Calculated properties

Crystal & Symmetry & Theory & Result \\
\hline
La$_2$CuAl & P2$_1$/m, monoclinic & r²SCAN & ε$_2$ at 0.5 eV excluding the intraband (Drude) term 50; ε$_2$ at 0.75 eV excluding the intraband (Drude) term 34; ε$_2$ at 1 eV excluding the intraband (Drude) term 33; ε$_2$ at 1.25 eV excluding the intraband (Drude) term 35; ε$_2$ at 1.5 eV excluding the intraband (Drude) term 32; ε$_2$ at 2 eV excluding the intraband (Drude) term 22 \\
LaIr$_2$Ge$_2$ & P4/nmm, tetragonal & r²SCAN & ε$_2$ at 0.5 eV excluding the intraband (Drude) term 35; ε$_2$ at 0.75 eV excluding the intraband (Drude) term 26; ε$_2$ at 1 eV excluding the intraband (Drude) term 42; ε$_2$ at 1.25 eV excluding the intraband (Drude) term 31; ε$_2$ at 1.5 eV excluding the intraband (Drude) term 26; ε$_2$ at 2 eV excluding the intraband (Drude) term 17 \\
Hf$_2$Pd$_9$Ga & P4/mmm, tetragonal & r²SCAN & ε$_2$ at 3 eV excluding the intraband (Drude) term 19; ε$_2$ at 5 eV excluding the intraband (Drude) term 8.2 \\
dicobalt arsenide (Co$_2$As) & Fm-3m, cubic & r²SCAN & ε$_2$ at 0.5 eV excluding the intraband (Drude) term 21; ε$_2$ at 0.75 eV excluding the intraband (Drude) term 17; ε$_2$ at 1 eV excluding the intraband (Drude) term 18; ε$_2$ at 1.25 eV excluding the intraband (Drude) term 24; ε$_2$ at 1.5 eV excluding the intraband (Drude) term 27; ε$_2$ at 2 eV excluding the intraband (Drude) term 15 \\